We ran PBEsol on the (10-11) surface of molybdenum mononitride (MoN) in P6₃/mmc, hexagonal and found that its electron work function is 4.61 eV. Measurements on MoN (phase not stated) find a work function of 5.33 eV (capacitor top electrode material).
When the (11-24) surface of Pt₅Te₆ in P-31c, trigonal is calculated with r2SCAN+D4, the electron work function is 4.80 eV.
We ran r²SCAN on the (001) surface of VW₂MnB₄ in Pmm2, orthorhombic (top layer B, then W and V) and found that its electron work function is 4.59 eV.
When the (011) surface of TiTa4W3 in Pmmm (ending in TiTa over TaW) is calculated with r²SCAN, the electron work function is 3.58 eV.